Computed values

Al2MoO6 (aluminum molybdenum oxide) (R3)
functional: r2SCAN
cell volume V (hexagonal axes): 277.3 Å³
number of formula units Z: 3

Sn2HfSiO8 (R3m)
functional: PBEsol
cell volume V (hexagonal axes, Z = 3): 925.8 Å³
volume per atom: 25.72 Å³

Zn2SeS (I-42d)
functional: r2SCAN+rVV10
cell volume V: 333.1 Å³
number of formula units Z: 4

Hf4CN2 (I4/mmm)
functional: PBEsol
cell volume V: 186.3 Å³
number of atoms in the cell: 14

Ga6AsN5 (P31m)
functional: r2SCAN
cell volume V: 155.1 Å³
number of atoms in the cell: 12
volume per atom: 12.92 Å³

tetragonal cadmium diphosphide
functional: revPBE
cell volume V: 588.7 Å³
number of atoms in the cell: 24

Ru-Ti-Al compound RuTiAl2 (Fm-3m)
functional: PBE
cell volume V: 235.9 Å³
number of formula units Z: 4

Ca2RhF8 (calcium rhodium fluoride) (C2/m)
functional: r2SCAN
cell volume V (22 atoms): 294.9 Å³

Mo2SSe3 (P3m1)
functional: CHGNet 0.3.0+D3(BJ) (machine-learned potential)
cell volume V: 114.5 Å³
number of formula units Z: 1
volume per atom: 19.09 Å³

lead sulfite (PbSO3) (P2_1/m)
functional: PBEsol
cell volume V (10 atoms): 144.8 Å³

Na3Be2ZnP3 (sodium beryllium zinc phosphide) (Cmcm)
functional: r2SCAN
cell volume V (36 atoms): 645.5 Å³
volume per atom: 17.93 Å³

1T-PtSe2 (P-3m1)
functional: vdW-DF-C09
cell volume V (3 atoms): 60.96 Å³
volume per atom: 20.32 Å³